{"compound": "VCrSe2", "space_group": "P-4m2", "method": "DFT-LDA", "remark": "doubtful: it includes the strain energy of another functional's geometry", "formation energy [eV per atom]": -0.46}
{"compound": "Y4PtGa3 intermetallic", "space_group": "Imm2", "method": "r²SCAN", "formation energy [eV per atom]": -0.89}
{"compound": "D03 Fe3Ga", "method": "revPBE", "formation energy [eV per atom]": -0.08}
{"compound": "V2AlB2", "space_group": "Cmmm", "method": "MACE-MPA-0 (machine-learned potential)", "formation energy [eV per atom]": -0.67}